Calculations on Ca5YTe6 in C2/m with r2SCAN+rVV10 yield an yttrium 4d occupation number per atom of 2.1, a tellurium 5s occupation number per atom of 1.8, an occupied Te 5s band center relative to the Fermi level of -12.42 eV, a tellurium 5p occupation number per atom of 5.2 and an occupied Te 5p band center relative to the Fermi level of -4.00 eV.

Calculations on AgMn₂InSe₄ in I4̄2m with r2SCAN yield a TN of 177 K, a mean-field ordering temperature of 271 K, a ΘCW of -291 K, a magnon bandwidth W of 29 meV, a maximum magnon velocity of 14 km s⁻¹ and a minimum spin-wave velocity of 7.5 km s⁻¹.